Calculated properties

## YSc2InN4 (#139)
GGA-PBEsol results
unit-cell volume (Z = 2): 198.2 Å³

## Hf3Sn (Pm-3m)
LDA+U results
cell volume (4 atoms): 81.02 Å³

## CsK2F3 (#164)
GGA-PBEsol results
volume of the conventional unit cell: 126.7 Å³
number of formula units Z: 1

## Ta5Pt (Cmmm)
HSE results
unit cell volume (12 atoms): 208.5 Å³
volume per atom: 17.37 Å³

## WAg (#129)
r²SCAN results
cell volume V (Z = 4): 134.7 Å³

## La3Au3Al4Ga2 (#8)
GGA-PBEsol results
unit cell volume (Z = 2): 522.7 Å³

## 1T-palladium ditelluride
RPBE results
volume of the conventional unit cell (Z = 1): 78.75 Å³

## YCuSi2 (#63)
r²SCAN results
unit-cell volume (16 atoms): 269.1 Å³

## rutile germanium(IV) oxide (#136)
PET-MAD-S 1.6 (machine-learned potential) results
unit-cell volume: 55.87 Å³
number of formula units Z: 2
volume per atom: 9.311 Å³

## Cu2InGaSe4 (#82)
HSEsol results
unit cell volume (16 atoms): 362.6 Å³
volume per atom: 22.66 Å³

## HfZr2TiO8 (#82)
GGA-PBEsol results
unit cell volume: 260.1 Å³
number of formula units Z: 2

## Cu2PtNi (#160)
EAM (force field) results
volume of the unit cell (hexagonal axes): 146.3 Å³
number of atoms in the cell: 12

## CaCdNb4O12 (#12)
r²SCAN results
unit-cell volume (36 atoms): 468.6 Å³

## Pd2CoNi3Sn8 (#1)
MACE-MPA-0 (machine-learned potential) results
unit cell volume: 268.6 Å³
number of formula units Z: 1

## CoGaGe (F-43m)
r²SCAN results
volume of the conventional unit cell (Z = 4): 174.2 Å³

## SnGe13 (#8)
GFN1-xTB (tight binding) results
volume of the unit cell: 695.6 Å³
number of atoms in the cell: 28
volume per atom: 24.84 Å³

## CsCuTe (#11)
r²SCAN results
unit-cell volume (6 atoms): 254.8 Å³

## Fe6GaSi (R-3m)
GGA-PBEsol results
unit-cell volume (hexagonal axes, 24 atoms): 263.1 Å³
volume per atom: 10.96 Å³

## WCo3Si4 (#146)
r²SCAN results
conventional cell volume (hexagonal axes): 283.8 Å³
number of atoms in the cell: 24

## wurtzite ZnS (P63mc)
SCAN results
conventional cell volume (4 atoms): 77.35 Å³
volume per atom: 19.34 Å³

## trititanium tetranitride (#12)
r²SCAN results
unit cell volume: 148.7 Å³
number of formula units Z: 2

## Y2ScRu2 (#139)
r²SCAN results
unit cell volume: 213.3 Å³
number of atoms in the cell: 10
volume per atom: 21.33 Å³

## AgCd3O4 (Pm-3m)
r²SCAN results
unit-cell volume: 102.8 Å³
number of formula units Z: 1

## VSnS3Se (P3m1)
rVV10 results
unit cell volume: 254.8 Å³
number of atoms in the cell: 12

## Ba4HfSn3O12 (#229)
GGA-PBE results
cell volume (Z = 2): 588.3 Å³

## LaCoPH (#129)
r²SCAN results
unit cell volume: 121.9 Å³
number of atoms in the cell: 8

## VIr3 (#139)
r²SCAN results
cell volume: 110.8 Å³
number of formula units Z: 2

## RbCdIrBr5Cl (#1)
MACE-MPA-0+D3(BJ) (machine-learned potential) results
conventional cell volume: 300.2 Å³
number of atoms in the cell: 9

## CaPt5As (P4/mmm)
r²SCAN results
volume of the conventional unit cell: 117.5 Å³
number of atoms in the cell: 7
volume per atom: 16.78 Å³

## Al2AsP (Cm)
GFN1-xTB (tight binding) results
unit cell volume (16 atoms): 343.1 Å³

## MgTiTeO6 (#149)
GGA-PBEsol results
cell volume (9 atoms): 101.0 Å³

## Hf2ZrTi6 (#191)
r²SCAN results
volume of the conventional unit cell (9 atoms): 171.4 Å³
volume per atom: 19.04 Å³